crystal & symmetry & method & remark & result \\
\hline
AlCuFe & No. 129 & r2SCAN & - & cell volume (6 atoms) 73.87 Å³; volume per atom 12.31 Å³ \\
Sr$_{3}$BaCl$_{4}$I$_{4}$ & No. 107 & HSE06 & - & cell volume (24 atoms) 885.5 Å³ \\
ScFe2H4 & I41/a & r2SCAN & - & cell volume (28 atoms) 219.0 Å³ \\
WTi$_{4}$ & No. 87 & r2SCAN & - & cell volume 169.2 Å³; number of formula units Z 2; volume per atom 16.92 Å³ \\
BiSbSeTe$_{2}$ & No. 8 & PBE+D3(BJ) & - & cell volume 615.8 Å³; number of formula units Z 4 \\
Ge$_{2}$SnS$_{2}$Te & No. 156 & PBEsol & doubtful: it relaxed to a cell whose proportions differ from the given one's by over 8% & cell volume (Z = 1) 138.0 Å³ \\
KRb2Tl3I6 & C2/m & HSE06 & - & cell volume 1138 Å³; number of atoms in the cell 24; volume per atom 47.42 Å³ \\
Al$_{2}$ScLaO$_{6}$ & No. 146 & PBEsol & - & cell volume (hexagonal axes, Z = 3) 310.9 Å³ \\
HfSnS4 & P-3m1 & rVV10 & - & cell volume (Z = 1) 139.2 Å³ \\
Zn$_{16}$TeSe$_{15}$ & No. 8 & r2SCANh & - & cell volume 1478 Å³; number of formula units Z 2 \\
La2AgBi4 & P-4m2 & r2SCAN+rVV10 & - & cell volume 215.7 Å³; number of formula units Z 1 \\
GaZnMg & No. 12 & r2SCAN & - & cell volume (12 atoms) 209.5 Å³; volume per atom 17.46 Å³ \\
AlVO3 & C2/m & r2SCAN & - & cell volume 191.8 Å³; number of atoms in the cell 20 \\
ZnI$_{2}$O$_{6}$ & No. 143 & PBE+D3(BJ) & - & cell volume (9 atoms) 128.6 Å³ \\
lithium aluminum disulfide (LiAlS$_{2}$) & No. 122 & HSE06 & - & cell volume 315.7 Å³; number of atoms in the cell 16; volume per atom 19.73 Å³ \\
VCuF$_{4}$ & No. 2 & r2SCAN+U & - & cell volume (Z = 8) 621.1 Å³ \\
SrBa$_{3}$Ge$_{2}$Se$_{8}$ & No. 6 & r2SCAN & - & cell volume (14 atoms) 433.7 Å³ \\
Rb$_{2}$Cd$_{2}$SbBi & No. 99 & r2SCAN & - & cell volume 212.6 Å³; number of formula units Z 1 \\
Sr3WO6 & R-3 & r2SCAN & - & cell volume (hexagonal axes, 30 atoms) 447.9 Å³; volume per atom 14.93 Å³ \\
MgZn2Te3 & Cc & r2SCAN+rVV10 & - & cell volume 715.9 Å³; number of formula units Z 4; volume per atom 29.83 Å³ \\
rutile nickel fluoride & No. 136 & r2SCAN & - & cell volume 66.36 Å³; number of atoms in the cell 6 \\
Rh$_{2}$MoMg & No. 65 & HSE06 & - & cell volume 115.7 Å³; number of atoms in the cell 8; volume per atom 14.46 Å³ \\
Sn$_{2}$MgO$_{4}$ & No. 74 & LDA & - & cell volume (28 atoms) 375.4 Å³ \\
manganese gallium selenide (MnGa$_{2}$Se$_{4}$) & No. 121 & PBE & - & cell volume (Z = 2) 357.4 Å³ \\
In$_{4}$Cu$_{4}$AgNi$_{3}$ & No. 156 & PET-OMat-S (machine-learned potential) & - & cell volume 183.0 Å³; number of formula units Z 1; volume per atom 15.25 Å³ \\
KFeS2 & C2/c & r2SCAN & - & cell volume (Z = 4) 400.2 Å³ \\
Ni3Pd & Cmmm & LDA & - & cell volume 91.41 Å³; number of formula units Z 2; volume per atom 11.43 Å³ \\
HfIr2 & Fm-3m & r2SCAN & - & cell volume (Z = 4) 226.8 Å³; volume per atom 18.90 Å³ \\
Li2PtAu & I4/mmm & r2SCAN+rVV10 & - & cell volume (8 atoms) 110.6 Å³ \\
ZrCe$_{2}$O$_{6}$ & No. 164 & r2SCAN & - & cell volume (Z = 1) 113.2 Å³ \\
HfZnSi2 & P2/m & r2SCAN & - & cell volume 1255 Å³; number of formula units Z 20 \\
Ag$_{2}$Nb & No. 191 & optPBE-vdW & - & cell volume 52.89 Å³; number of atoms in the cell 3 \\